{"formula": "Sr3CaSe4", "sg": "P4/mmm", "xc": "r2SCAN+rVV10 shifted to the HSE06 gap", "zero-frequency electronic refractive index": 2.19, "high-frequency relative permittivity": 4.81, "real part of the complex refractive index at 589 nm": 2.30, "long-wavelength birefringence": 0.002, "Δn(589 nm)": 0.002, "Abbe number Vd": 15}